Calculated properties

| formula | symmetry | case | theory | result |
|---|---|---|---|---|
| orthorhombic Ga10NiPr3 | No. 47 | - | r2SCAN | states at the Fermi level per eV per atom of its element (Pr 5d) 0.51; states at the Fermi level per eV per atom of its element (Ni 3d) 0.23; states at the Fermi level per eV per atom of its element (Ga 4s) 0.023; states at the Fermi level per eV per atom of its element (Ga 4p) 0.14 |
| LaMg2Sb2 | P-3m1 | - | r2SCAN+rVV10 | shear modulus 28 GPa; Young's modulus 73 GPa |
| trigonal VAlInF6 | No. 149 | at 300 K | r2SCAN+U | frequency below which heat is carried in 100 nm grains (50%) 115 cm-1; frequency below which heat is carried in 100 nm grains (90%) 301 cm-1 |
| La5Pb3C | P63/mcm | - | r2SCAN | mean Bader basin volume (La) 25.6 Å³; mean Bader basin volume (Pb) 44.2 Å³; mean Bader basin volume (C) 19.7 Å³ |
| triclinic In3C2F | No. 1 | - | r2SCAN | volume 19.2 Å³/atom |
| hexagonal IrCoTa | No. 194 | - | r2SCAN | log moment slope with log volume 4.04; hydrostatic bulk modulus 275 GPa |
| PdPtAuBi | F-43m | - | r2SCAN | colour CIELAB (L*) 80; colour CIELAB (a*) 1; colour CIELAB (b*) -1; colour CIELAB (C*) 1 |
| orthorhombic Cu3AgSr4 | No. 25 | +1% uniaxial strain along [100] | vdW-DF | calculated band gap 0.00 eV |